DFT results

| crystal | symmetry | method | energy above the convex hull [meV per atom] | cohesive energy per atom [eV/atom] | D(EF) [per eV per atom] | bare linear specific-heat coefficient γb [mJ/(mol K²)] | ρ [g/cm^3] |
|---|---|---|---|---|---|---|---|
| GaYZn | No. 187 | r²SCAN | 39 | 3.45 | 0.56 | 3.99 | 6.18 |